Computed values

CaY3Al8 in R3m; DFT-r2SCAN; bulk modulus B: 79 GPa
K2S(110) (Fm-3m) with a MgF2(110) (P42/mnm) overlayer; r²SCAN+rVV10; W_sep: 0.52 J m⁻²; shortest interatomic distance across the interface: 2.46 Å; interface dipole: 1.85 eV
Ag4Hg5Al in P4/mmm; LAK; average DOS within approximately ±0.2 eV of the Fermi level: 0.276 states/eV per atom
Zr4ZnInC2 in P-6m2; DFT-r2SCAN (remark: elastically unstable); elastic constant C11: 266 GPa; elastic constant C12: 67.9 GPa; elastic constant C13: 59.5 GPa; elastic constant C33: 201 GPa; elastic constant C44: -6.7 GPa
BaAgSeF in P4/nmm, K substitutional on Ba, in the growth that favours it most; r²SCAN with HSE06 band edges; defect formation energy with E_F halfway between the VBM and CBM: -0.49 eV
C10H20N4O4S in P-1; r²SCAN+rVV10; K/G: 2.40; P-wave velocity V_P: 4.80 km s⁻¹; speed of sound (transverse waves): 2.49 km s⁻¹; mean acoustic wave velocity: 2.78 km s⁻¹; T_D: 408 K; minimum phonon thermal conductivity: 1.3 W m-1 K-1
Y3Ru2In in P4/mmm, -2% biaxial strain in the (110) plane; SevenNet-l3i5 (machine-learned potential); cell volume per atom: 22.3 Å^3/atom
Tl2ZrSeS2 in P21/m; r²SCAN+rVV10; occupation n_6s per Tl atom: 1.8; barycentre of the filled part of the Tl 6s band referenced to the valence band edge E_v: -4.77 eV; occupation n_6p per Tl atom: 1.0; occupation n_4d per Zr atom: 2.6; occupation n_4p per Se atom: 4.5; barycentre of the filled part of the Se 4p band referenced to the valence band edge E_v: -2.28 eV
CuInSSe in I212121, Pb substituting for Cu, 1 in 8; DFT-PBEsol; ΔE_sub: 1.41 eV
C5H13N3O3 in P-1; r²SCAN0; calculated smallest valence-to-conduction band gap at the same k-point: 6.839 eV
CuIn2Sb2 in P21/c; PET-OMAD-S (machine-learned potential) (remark: without LO-TO splitting); maximum zone-center phonon frequency (no LO-TO splitting): 174 1/cm
InGa2Al3P6 in P3m1; DFT-r2SCAN; calculated band gap E_g: 1.55 eV
tetragonal PbVO3, start: r²SCAN; G0W0 from r²SCAN; E_g (G0W0/r2SCAN): 2.23 eV; minimum spin-conserving direct band gap (r2SCAN+G0W0): 2.41 eV; energy separation between spin-up and spin-down conduction band edges from one-shot GW on r2SCAN: 0.00 eV; energy separation between the spin-up and spin-down valence band maxima in single-shot GW starting from r2SCAN: 0.00 eV
Cr4CoNiB4 in Pmmm, +2% biaxial strain in the (100) plane; OFR2; average DOS within approximately ±0.2 eV of the Fermi level: 0.697 states/eV per atom
CaO2(001) (I4/mmm) on BaTiO3(100) (Amm2); r²SCAN+rVV10 with HSE06 band edges; valence band offset ΔE_v (positive if lower in BaTiO3): 1.15 eV; conduction band offset ΔE_c (positive if lower in BaTiO3): 2.74 eV
VPtGe in P21/m; PBEsol+DMFT; maximum dynamically screened moment of a d shell in the paramagnetic state: 0.225 μ_B; largest instantaneous d-shell moment m_inst: 1.855 μ_B; quasiparticle mass renormalization: 1.242